## hexagonal ScAl3O3N2 (P6_3/mmc, no. 194)
r2SCAN meta-GGA results
conventional cell volume (Z = 2): 186.8 Å³

## Li7Mn4Te8 (P3m1)
r2SCAN meta-GGA results
conventional cell volume: 459.8 Å³
number of formula units Z: 1

## orthorhombic GeTi3O8 (Pmmm, no. 47)
r2SCAN meta-GGA results
conventional cell volume (Z = 1): 122.4 Å³

## tetragonal BeCu2S2 (beryllium copper sulfide) (I4/mmm, no. 139)
r2SCAN meta-GGA results
conventional cell volume (Z = 2): 144.5 Å³

## orthorhombic Ni-Pt-Cu compound NiPt2Cu3 (Pmmm, no. 47)
r2SCAN meta-GGA results
conventional cell volume (Z = 1): 76.40 Å³

## beta-cristobalite SiO2 (I-42d, no. 122)
rigid-ion Morse (force field) results
remark: doubtful
conventional cell volume (12 atoms): 204.1 Å³

## rhombohedral Y6WS12 (yttrium tungsten sulfide) (R-3, no. 148)
HSE06 hybrid DFT results
conventional cell volume (hexagonal axes): 1318 Å³
number of atoms in the cell: 57
volume per atom: 23.12 Å³

## monoclinic Bi2GaSbTe6 (Cm, no. 8)
DFT (PBEsol) results
conventional cell volume (Z = 2): 616.7 Å³

## monoclinic BeB2C4 (Cm, no. 8)
r2SCAN meta-GGA results
conventional cell volume: 113.7 Å³
number of atoms in the cell: 14

## Ba2TeBr2 (R-3m)
rVV10 results
conventional cell volume (hexagonal axes): 625.9 Å³
number of formula units Z: 3
volume per atom: 41.73 Å³

## monoclinic ordered Sn0.2Ge0.4Si0.4 (C2/m, no. 12)
HSE06 hybrid DFT results
conventional cell volume: 473.7 Å³
number of atoms in the cell: 20

## triclinic C7H5Cl2NO2 (P-1, no. 2)
HSE06+D3(BJ) results
conventional cell volume: 395.6 Å³
number of formula units Z: 2
volume per atom: 11.64 Å³